Computed values

GW (G₀W₀@PBE) run on LiZnP (#216), under 4 GPa finished: calculated direct gap E_g,dir = 2.682 eV
r²SCAN+rVV10 run on YFeBr (#164) finished: ΔE_f = -0.94 eV per atom
r²SCAN with independent particles and HSE06's gap, at long wavelengths run on LiAgSn2Te3 (R3m), gap: HSE06, wavelength: 589, thickness: 500 finished: n(0) (IPA) = 4.43, long-wavelength birefringence in the independent-particle approximation = 0.339
r²SCAN run on GeSi3 (#156), (0001)-plane biaxial strain: -3%, cell clamped out of plane finished: calculated energy gap = 0.49 eV
r²SCAN run on millerite (NiS) (R3m) finished: ρ = 5.43 g/cm³, cohesive energy = 4.26 eV per atom, D(E_F) = 0.38 per eV per atom [measured: density 5.4 g/cm³ (millerite, specific gravity of mineral), cohesive energy 4.12 eV per atom (millerite)]
GGA-PBE run on InS (#58) finished: ΔE_f = -0.52 eV per atom [measured: formation enthalpy -140.6 kJ/mol (298 K)]
Boltzmann equation in r²SCAN run on double perovskite Sr2AlTaO6, temperature: 300, grain: 20 finished: average κ_L at room temperature (BTE, r2SCAN) = 9.05 W/mK, lattice thermal conductivity along the least conductive direction at room temperature (BTE, r2SCAN) = 9.05 W/mK, lattice thermal conductivity anisotropy ratio κ_max/κ_min at room temperature (BTE, r2SCAN) = 1.00, mean relative phonon linewidth at room temperature (BTE, r2SCAN) = 1.9 %, wave-like tunneling fraction of the lattice thermal conductivity at room temperature from the Boltzmann transport equation with r2SCAN = 8 %, lattice thermal conductivity κ_L at room temperature with 20 nm grains (r2SCAN) = 5.8 W/mK
GGA-PBE run on rock-salt MgO, (001)-plane biaxial strain: -2.4%, cell clamped out of plane finished: ε(0) = 9.5 [measured: unstrained MgO (Fm-3m): static permittivity 9.64]
GGA-PBE run on La2SeS2 (Pnma) finished: ρ = 5.34 g/cm³, signed distance to the hull of all other phases (positive above) = -8 meV/atom, cohesive energy = 5.60 eV per atom
r²SCAN+rVV10 run on CsCrI3 (#15) finished: average volume per atom = 38.8 Å^3/atom
GGA-PBEsol run on BaSnAs2O6 (R-3m), neutral O vacancy, O-rich finished: formation energy = 3.36 eV
WC run on LiCu2Si (#225), same cell size and shape as LiCu2Ge finished: density of states within about 0.2 eV of the Fermi energy = 0.236 states/eV per atom, ⟨v_F⟩ = 10.41 10⁵ m/s